Q: What does a thermal average over PBEsol's bands (fitted to HSE06's) give for BaZnO2 (P3121)?
A: The HSE06 conductivity effective mass of electrons is 0.400 m₀.

Task: estimate the a thermal average over PBEsol's bands (fitted to HSE06's, with spin-orbit coupling) result for LiMg$_2$InTe$_4$ (I$\bar{4}$2m).
Answer: HSE06 conductivity effective mass of electrons 0.402 m₀